First-principles data

MnAu (space group P4/mmm) | rMS-RPBEl | volume of the unit cell (Z = 1): 32.53 Å³ | volume per atom: 16.27 Å³
InSb3Se3Te3 (space group R3m, no. 160) | rev-vdW-DF2 | unit cell volume (hexagonal axes): 905.7 Å³ | number of atoms in the cell: 30
Heusler FeCo2In (space group Fm-3m, no. 225) | PET-OMat-S (machine-learned potential) | volume of the conventional unit cell (16 atoms): 213.0 Å³
Cu4Ag5 (space group I4/mmm, no. 139) | PBEsol | volume of the conventional unit cell: 259.3 Å³ | number of formula units Z: 2 | volume per atom: 14.40 Å³
Sr2CuSi (space group R3m, no. 160) | r2SCAN+rVV10 | unit cell volume (hexagonal axes): 376.1 Å³ | number of formula units Z: 3
WMoGeSi3 (space group Cmcm) | MACE-MPA-0 (machine-learned potential) | volume of the conventional unit cell: 334.5 Å³ | number of atoms in the cell: 24
bcc Cr | vdW-DF3-opt2 | cell volume V (2 atoms): 22.61 Å³
Li3PO4 (space group I-42m, no. 121) | HSE06 | volume of the conventional unit cell: 153.5 Å³ | number of formula units Z: 2
TiVWGe6 (space group P2) | RPBE | cell volume V (Z = 1): 142.0 Å³
MgZrRhPd (space group F-43m, no. 216) | r2SCAN | unit-cell volume (Z = 4): 267.7 Å³
PdAu2Cd (space group P4/mmm, no. 123) | r2SCAN | conventional cell volume: 68.64 Å³ | number of formula units Z: 1
GaSH (space group P1, no. 1) | r2SCAN+D3(BJ) | volume of the conventional unit cell: 112.8 Å³ | number of atoms in the cell: 6
Al5P3As2 (space group Imm2) | LDA | unit cell volume (20 atoms): 419.3 Å³
TlFeVS4 (space group I222) | PBEsol | volume of the unit cell (14 atoms): 326.3 Å³
CuAu-I ordered InGaAs2 (space group P-4m2) | PBE | cell volume: 106.5 Å³ | number of formula units Z: 1 | volume per atom: 26.63 Å³
Au (space group Im-3m, no. 229) | PW91 | volume of the conventional unit cell: 35.75 Å³ | number of atoms in the cell: 2
Ti2TaPd3Ge3 (space group Amm2, no. 38) | PBE | volume of the unit cell: 288.8 Å³ | number of atoms in the cell: 18
CoCu2Al (space group R3m, no. 160) | MACE-MPA-0 (machine-learned potential) | unit cell volume (hexagonal axes): 146.0 Å³ | number of formula units Z: 3
GaAl3Sb4 (space group Pmn21, no. 31) | r2SCAN+rVV10 | unit cell volume: 464.2 Å³ | number of formula units Z: 2
Ba2YVO6 (space group Fm-3m, no. 225) | r2SCAN | unit-cell volume (Z = 4): 562.4 Å³
Zr2Si (space group P4/nmm, no. 129) | PET-MAD-S 1.6 (machine-learned potential) | cell volume (Z = 2): 118.9 Å³ | volume per atom: 19.82 Å³
Sc4S3 (space group Cmmm, no. 65) | PBEsol | unit cell volume (14 atoms): 259.2 Å³
PbO (space group P4/nmm, no. 129) | HSE06 | unit cell volume (4 atoms): 89.32 Å³
NbWSi3C5 (space group P3m1) | SevenNet-l3i5 (machine-learned potential) | cell volume V (10 atoms): 116.4 Å³ | volume per atom: 11.64 Å³
NaMnSb (space group P4/nmm, no. 129) | r2SCAN | volume of the conventional unit cell: 158.4 Å³ | number of formula units Z: 2
γ′-V2O5 | r2SCAN | unit cell volume (Z = 4): 368.8 Å³
K3CrO4 (space group I-42m, no. 121) | CHGNet 0.3.0 (machine-learned potential) | volume of the conventional unit cell: 306.6 Å³ | number of atoms in the cell: 16
CuGaSeS (space group Cc) | HSE06 | unit cell volume (16 atoms): 327.8 Å³
MgSnO3 (space group Amm2, no. 38) | MACE-MPA-0 (machine-learned potential) | unit-cell volume: 174.2 Å³ | number of atoms in the cell: 10
InAl2P3 (space group P3m1, no. 156) | PBEsol | unit cell volume (6 atoms): 132.1 Å³
breithauptite (NiSb) (space group P63/mmc, no. 194) | PBEsol | cell volume V: 67.47 Å³ | number of atoms in the cell: 4
CaCeTiN3 (space group C2/c, no. 15) | r2SCAN | unit cell volume (Z = 8): 736.8 Å³